Task: estimate the r²SCAN with spin-orbit coupling result for double perovskite Ba₂ZnUO₆.
Answer: spin splitting at the valence edge in r2SCAN 0.000 meV, Rashba coefficient of the valence edge in r2SCAN 0.00 eV Å, spin splitting at the conduction edge in r2SCAN 0.000 meV, Rashba coefficient of the conduction edge in r2SCAN 0.00 eV Å and valley splitting of the valence edge in r2SCAN 0.000 meV